Calculated properties

r²SCAN gives RhNiSrP$_2$ (I-4m2) a magnitude of the Ni quadrupole coupling constant of 8.66 MHz, a highest NQR transition frequency for Ni of 4.33 MHz, a principal EFG component V$_{zz}$ at the Rh site of 2.34 ×10²¹ V/m², a (V$_{xx}$ − V$_{yy}$)/V$_{zz}$ at the Rh site of 0.00, a principal EFG component V$_{zz}$ at the P site of 0.25 ×10²¹ V/m² and a (V$_{xx}$ − V$_{yy}$)/V$_{zz}$ at the P site of 0.32.

r²SCAN predicts that Ga$_2$Rh$_3$Ti (Cmmm) has a CIELAB lightness L* of 76, a colour parameter a* of -1, a CIE 1976 b* coordinate of -3 and a CIELAB chroma of 3.

HSE06 with spin–orbit coupling gives ScBi$_3$Se$_6$ (P2$_1$/m) a S (undoped, τ ∝ 1/DOS, 300 K) of -524 μV K⁻¹, a S (undoped, τ ∝ 1/DOS, 600 K) of -238 μV K⁻¹ and a S (undoped, τ ∝ 1/DOS, 900 K) of -179 μV K⁻¹.

SevenNet-0 (machine-learned potential) predicts that Pt$_6$MoTa (P-6m2) (remark: without LO-TO splitting) has a maximum zone-center phonon frequency (no LO-TO splitting) of 138 cm-1.

HSE gives Rb4CuSi2O7 (P-1) an ε$_{inf}$ of 2.48, a refraction index of 1.57, an optical birefringence of 0.105, a reflectivity below the band gap of 0.050 and an α$_{el}$ of 20.4 Å³ per formula unit.

r²SCAN gives RhBiTeO$_6$ (P-31c) a bulk modulus B$_0$ of 154 GPa.

GGA-PBEsol predicts that L12 SnPt$_3$ (Pm-3m) has a wavenumber of the lowest-lying optical phonon at the Brillouin zone centre (negative if imaginary) of 90.86 cm-1.

r²SCAN predicts that non-crystalline Co$_{62}$P$_{24}$Si$_6$Y$_8$ (remark: a learned potential made the glass) has a constant-volume specific heat (harmonic approximation, 500 K) of 0.451 J/(g K) and a constant-volume specific heat (harmonic approximation, 600 K) of 0.458 J/(g K).

r²SCAN gives PuFr$_2$O$_4$ (I4/mmm) a nearest-neighbour bond length d(Pu–O) of 1.87 Å and a nearest-neighbour bond length d(Fr–O) of 3.16 Å.

r²SCAN gives SnAu$_2$BaGe (P4/nmm) an ε′(633 nm) of -3.9 and an ε″(633 nm) of 14.

r²SCAN gives ScMgTl2 (P4/mmm) a N_3d(E$_F$) of Sc in states/(eV·Sc atom) of 0.72, a N_6s(E$_F$) of Tl in states/(eV·Tl atom) of 0.040 and a N_6p(E$_F$) of Tl in states/(eV·Tl atom) of 0.22.

r²SCAN+rVV10 gives UTe4Cl6 (C2/m, no. 12) a DOS at the Fermi level (SOC included) of 0.58 per eV per atom.